Simulation summary

compound & symmetry & method & formation enthalpy [eV/atom] & experiment \\
\hline
Sr₂NiSeO₆ & Fm-3m, No. 225 & DFT-r2SCAN & -1.89 & - \\
ErIr₂In & Fm-3m, No. 225 & DFT-r2SCAN & -0.64 & - \\
La₂WO₆ & P2₁2₁2₁, No. 19 & DFT-r2SCAN & -3.27 & La2WO6 (phase not stated): formation enthalpy -2807 kJ/mol \\
Li₅SiP₃ & Imm2, No. 44 & DFT-r2SCAN & -0.70 & - \\